DFT results

Task: estimate the DFT (r2SCAN) result for CuO2Pt (space group Pmna).
Answer: unit cell volume (8 atoms) 94.24 Å³

Task: estimate the PET-OMAD-S (machine-learned potential) result for HgMgO2 (space group P6_3/mmc).
Answer: unit cell volume 106.2 Å³, number of formula units Z 2 and volume per atom 13.27 Å³

Q: What does LAK give for cubic strontium germanate?
A: The unit cell volume is 56.35 Å³ and the number of formula units Z is 1.

Q: What does mBEEF give for AcLi2NaSb2 (space group P-3m1)?
A: The unit cell volume is 151.7 Å³ and the number of atoms in the cell is 6.

Q: What does DFT (PBE) give for CdZn3O4 (space group P-43m)?
A: The unit cell volume (8 atoms) is 107.6 Å³.

Q: What does PET-OMat-S (machine-learned potential) give for ruthenium aluminide (RuAl) (space group P-6m2)?
A: The unit cell volume (Z = 1) is 28.22 Å³.

Task: estimate the HISS result for CHf2Sb (space group P6_3/mmc).
Answer: unit cell volume 137.2 Å³, number of formula units Z 2 and volume per atom 17.15 Å³

Q: What does DFT (PBEsol) give for Al4CdCoO8 (space group F-43m)?
A: The unit cell volume is 559.8 Å³ and the number of atoms in the cell is 56.

Task: estimate the PET-OMat-S (machine-learned potential) result for Mg3ScS4 (space group Cmmm).
Answer: unit cell volume 287.1 Å³ and number of formula units Z 2

Task: estimate the PET-OMat-S (machine-learned potential) result for Ag3Ni3O4 (space group R-3m).
Answer: unit cell volume (hexagonal axes, Z = 3) 479.2 Å³ and volume per atom 15.97 Å³

Q: What does r2SCAN+rVV10 give for C5H10N10O2 (space group P-1)?
A: The unit cell volume (54 atoms) is 535.7 Å³.

Q: What does r2SCAN+rVV10 give for CaTe2Tl2 (space group R-3m)?
A: The unit cell volume (hexagonal axes) is 513.8 Å³ and the number of atoms in the cell is 15.

Task: estimate the DFT (PBEsol) result for AsGa3InSb3 (space group Pm).
Answer: unit cell volume 228.1 Å³ and number of atoms in the cell 8

Task: estimate the DFT (r2SCAN) result for BeSi3Y2 (space group P6/mmm).
Answer: unit cell volume (Z = 2) 215.8 Å³

Task: estimate the HSEsol result for Ba2ISb (space group R-3m).
Answer: unit cell volume (hexagonal axes) 534.1 Å³ and number of formula units Z 3

Q: What does MACE-MPA-0 (machine-learned potential) give for In4N8Sc3Y (space group P3m1)?
A: The unit cell volume (Z = 1) is 250.4 Å³.

Q: What does MS0 give for Mg5Si (space group P-62m)?
A: The unit cell volume (6 atoms) is 125.0 Å³.

Q: What does DFT (r2SCAN) give for K2PtSiS4 (space group I4/mcm)?
A: The unit cell volume is 741.1 Å³ and the number of atoms in the cell is 32.

Task: estimate the DFT (r2SCAN) result for AgLi3Te2 (space group Ibam).
Answer: unit cell volume 560.2 Å³ and number of formula units Z 4

Task: estimate the DFT (r2SCAN) result for SrTeF6 (space group P21/c).
Answer: unit cell volume (Z = 4) 528.6 Å³

Q: What does DFT (PBEsol) give for NbRhP (space group Pnma)?
A: The unit cell volume is 167.1 Å³ and the number of atoms in the cell is 12.

Q: What does PET-MAD-S 1.6 (machine-learned potential) give for Al4BaCaSe4Te4 (space group C222)?
A: The unit cell volume is 867.0 Å³, the number of formula units Z is 2 and the volume per atom is 30.97 Å³.

Q: What does DFT (PBE) give for In3PSb2 (space group P3m1)?
A: The unit cell volume (6 atoms) is 201.1 Å³ and the volume per atom is 33.52 Å³.

Q: What does SevenNet-0 (machine-learned potential) give for TiFeO3 (space group Amm2)?
A: The unit cell volume is 122.7 Å³, the number of formula units Z is 2 and the volume per atom is 12.27 Å³.